Compound	Space group	Method	Difference between the lowest direct and fundamental band gaps (E_dir − Eg) in DD-r2SCANH [eV]
hexagonal LiCaPO₄	No. 173	DD-r²SCANH	0.00